{"formula": "MgO6VY2", "sg": "C2/m, #12", "xc": "r2SCAN+U", "highest spin moment in any atom-centred sphere [μ_B]": 0.78}
{"formula": "Bi2O21S6", "sg": "P-1, #2", "case": "n-type conduction", "xc": "HSE06 + SOC", "remark": "The electrons are so heavy that they may hop rather than move in bands, which the calculation assumes", "Seebeck coefficient at 300 K and a carrier concentration of 1e+18 cm⁻³ [μV/K]": -697, "Seebeck coefficient at 300 K and a carrier concentration of 1e+19 cm⁻³ [μV/K]": -498, "Seebeck coefficient at 300 K and a carrier concentration of 1e+20 cm⁻³ [μV/K]": -299, "Seebeck coefficient at 300 K and a carrier concentration of 1e+21 cm⁻³ [μV/K]": -89}
{"formula": "T′-phase lanthanum copper oxide", "xc": "HSE06 hybrid DFT", "calculated minimum direct energy gap [eV]": 2.63}
{"formula": "Bi2S3", "sg": "Pnma", "xc": "HSE06+D3", "net magnetic moment μ [μB per atom]": 0.00}
{"formula": "CoHfMoTi", "sg": "P4mm, #99", "xc": "MACE-MPA-0 (machine-learned potential)", "Hill shear modulus [GPa]": 54.93, "aggregate Young's modulus Y (VRH) [GPa]": 147.6, "C11 [GPa]": 253.6, "C12 [GPa]": 109.2, "C13 [GPa]": 104.2, "C33 [GPa]": 273.0}
{"formula": "AsCl6MgRb", "sg": "P312, #149", "xc": "DFT (PBEsol)", "minimum optical phonon frequency ω_min at the Γ point (imaginary modes negative) [1/cm]": 50.69, "one-third of the trace of the high-frequency dielectric tensor": 3.113, "orientationally averaged refractive index in the long-wavelength limit": 1.764, "birefringence (ne − no)": -0.172}
{"formula": "CdMgS4Zn2", "sg": "R3m, #160", "xc": "r2SCAN meta-GGA", "remark": "without LO-TO splitting", "maximum zone-center phonon frequency (no LO-TO splitting) [1/cm]": 383}
{"formula": "Th3Ge2", "sg": "P4/mbm", "xc": "r2SCAN meta-GGA", "Ge 4p electron count per atom (filled states)": 2.7, "Ge 4p-band center vs. EF (occupied states) [eV]": -2.27}